Computed values

Zr4GaGe (P4/mcc) by r2SCAN -> conventional cell volume (Z = 2) 242.3 Å³, volume per atom 20.19 Å³